Within DFT (PBEsol), the Ag-Al compound Ag<sub>3</sub>Al<sub>5</sub> [Pmmm, no. 47] is found to have a unit cell volume (8 atoms) of 130.9 Å³ and a volume per atom of 16.37 Å³.